Simulation summary

Calculations on LiPO3 (space group P21/c) with r²SCAN shifted to the HSE06 gap yield a refractive index along the b axis at 589 nm of 1.53, a refractive index at 589 nm at 5° to the c axis of 1.54 and a n (λ = 589 nm, E nearly ⊥ bc) of 1.55. Calculations on Ruddlesden-Popper Sr2ZrO4 (space group I4/mmm) with HSE06 yield a calculated electronic band gap of 4.73 eV. With HSE06, we obtain for MnSeI (space group Pmmn) a calculated electronic band gap of 0.00 eV. Calculations on conduction electrons in calcium gallium arsenide Ca3GaAs3 (space group Pnma) with HSE06 + SOC yield a Seebeck coefficient S at T = 900 K and doping concentration 1e+18 cm⁻³ of -570 μV/K, a Seebeck coefficient S at T = 900 K and doping concentration 1e+19 cm⁻³ of -391 μV/K, a Seebeck coefficient S at T = 900 K and doping concentration 1e+20 cm⁻³ of -198 μV/K and a Seebeck coefficient S at T = 900 K and doping concentration 1e+21 cm⁻³ of -48 μV/K. With LDA, we obtain for the gallium zirconium nitride Ga2Zr7N7 (space group P4/nmm) a cell volume per atom of 12.6 Å³ per atom. Calculations on MgVP2O7 (space group C2) with r²SCAN+U yield a linear pressure coefficient of E_g of 11.4 meV/GPa, a calculated V(dE_g/dV) of -1.47 eV, a calculated volume deformation potential of the minimum direct band gap of -1.64 eV, a slope of ln(magnetic moment) vs. ln(volume) of 0.03 and a K of 130 GPa. With PBEsol, we obtain for the copper gallium germanide Cu6GaGe (space group P-6m2) (lattice fixed to that of Cu6SnGe) a DOS within ~0.2 eV of E_F of 0.330 states/eV per atom. With r²SCAN+rVV10 and r²SCAN, we obtain for HgCdTe2 (space group Cm) (remark: signs depend on the cell's orientation) a piezoelectric constant d11 of 2.2 pC/N, a piezoelectric constant d12 of -1.3 pC/N, a piezoelectric constant d13 of -0.9 pC/N, a piezoelectric constant d15 of 2.3 pC/N, a piezoelectric constant d24 of -4.4 pC/N and a piezoelectric constant d26 of -2.5 pC/N. With r2SCAN, we obtain for NbRu6Al5 intermetallic (space group Immm) a DOS at the Fermi level of 0.65 per eV per atom. With r2SCAN, we obtain for the (011) surface of BaNiSi2 (space group Pmmn) (ending in Ba over Si) an outward shift δz of outer Ba atoms with respect to mid-slab of -0.03 Å. Calculations on RbPbVCl6 (space group P312) with r²SCAN+U+rVV10 yield an abs(m_spin) on V (SOC) of 1.76 μB and a net spin moment with SOC of 2.00 μB per formula unit. Calculations on SrCaIrGaO6 (space group Cm) (+1% uniaxial strain along [001]) with SevenNet-l3i5 (machine-learned potential) yield a cell volume per atom of 12.1 Å³ per atom.